crystal	symmetry	case	method	calculated bandgap [eV]	measured
hexagonal AlHfLiPt	P6_3mc, #186	-	HSE06	0.00	-
trigonal Al2Si2Yb	P-3m1, #164	-	r²SCAN	0.00	-
ScInSe2	R-3m	(11-20) surface, 7.7 Å film	TASK	1.75	-
monoclinic AsP2Si3	C2/m, #12	-	HSE06	2.15	-
MgGeP2	P-4m2	-	GW (G0W0@r2SCAN)	1.22	MgGeP2 (sphalerite, F-43m): band gap 2.0 eV
tetragonal silver aluminum oxide	I-42d, #122	-	HSE06	2.32	AgAlO2 (orthorhombic β, Pna21): band gap 2.95 eV
trigonal CoO4Zn3	P3m1, #156	-	HSE06	1.97	-
tetragonal CaCrLi2O4	I-42m, #121	-	HSE06	4.12	-